First-principles data

When manganese(II) arsenate (Mn3(AsO4)2) [P2_1/c] is calculated with r2SCAN+U, the vibrational entropy (50 K) is 22 J/(mol K), the vibrational entropy (100 K) is 77 J/(mol K), the vibrational entropy (200 K) is 185 J/(mol K), the vibrational entropy (298 K) is 273 J/(mol K), the vibrational entropy (600 K) is 464 J/(mol K) and the vibrational entropy (1000 K) is 621 J/(mol K). As measured, Mn3(AsO4)2 (phase not stated) has a standard entropy of 319.62 J/(mol K) (single crystal, 298.15 K).